Calculated properties

With HSE06 hybrid DFT, we obtain for Rb2UGeTe4 in P2/m a calculated least direct gap of 1.52 eV. With HSE06 hybrid DFT, we obtain for IrPt₃CsTe₂S₆ in P3̄m1 a calculated least direct gap of 1.60 eV. Calculations on TlV₂O₁₃I₃ in Ima2 with r2SCAN meta-GGA yield a calculated least direct gap of 1.81 eV and a calculated band gap with spin-orbit coupling of 1.81 eV. With r²SCAN+U+rVV10, we obtain for VUCsCl₆ in P312 a calculated least direct gap of 1.61 eV. Calculations on Mo₂WO₆ in P4₂/mnm with r²SCAN+U+rVV10 yield a calculated least direct gap of 1.71 eV. Calculations on manganese disulphide in P3̄m1 with HSE06 hybrid DFT yield a calculated least direct gap of 1.03 eV. With HSE06 hybrid DFT, we obtain for C20H28S4 in P-1 a calculated least direct gap of 2.23 eV and a calculated band gap with spin-orbit coupling of 2.23 eV. Calculations on hexagonal lanthanum oxysulphide (on the r2SCAN structure) with LC-ωPBE yield a calculated least direct gap of 9.32 eV.